r2SCAN+rVV10 with HSE06 band edges gives an orthorhombic PtGe₂(110)/half-Heusler LiAlSi(110) stack (remark: this method failed a lab check: a barrier's change between two metals on one substrate) an electron barrier of 0.22 eV and a hole barrier of 0.25 eV. r2SCAN+rVV10 with HSE06 band edges gives the Pd(111)–1L α-In₂Se₃ (tetrahedral In down) interface (remark: this method failed a lab check: a barrier's change between two contacts, against spectra) an electron barrier of 0.633 eV and a hole barrier of 0.905 eV. r2SCAN+rVV10 with HSE06 band edges gives the WSi₂(110)–1L HfS₂ interface (remark: this method failed a lab check: a barrier's change between two contacts, against spectra) an electron barrier of 0.30 eV and a hole barrier of 1.753 eV. r2SCAN with HSE06 band edges gives ZnSe(001) contacted by Cu (remark: this method failed a lab check: a barrier's change between two contacts on one III–V crystal; this method failed a lab check: a barrier's change between two nitrides or other such compounds on Si or Ge) an electron barrier of 0.941 eV and a hole barrier of 1.35 eV. Measurements on Cu on ZnSe find a Schottky barrier for electrons of 1.1 eV (300 K, vacuum cleaved, photoresponse).